* Ba4InO in I41/a, (001) surface, 18.0 Å film: PBEsol density of states N(E) averaged over approximately E_F ± 0.2 eV 1.157 states/eV per atom